According to DFT (PBEsol), Ti₂CN (space group Pmmn, #59) has a conventional cell volume of 76.68 Å³ and a number of atoms in the cell of 8. According to hybrid DFT (HSE06), VNbP₂ (space group P3̄m1, #164) has a unit cell volume (4 atoms) of 57.13 Å³ and a volume per atom of 14.28 Å³. At the DFT (r2SCAN) level, theta-Al₂O₃ (space group C2/m, #12) shows a volume of the conventional unit cell of 187.0 Å³, a number of atoms in the cell of 20 and a volume per atom of 9.351 Å³. According to DFT (r2SCAN), La₄Pd₃Rh (space group Cm, #8) has a unit-cell volume of 400.7 Å³ and a number of formula units Z of 2.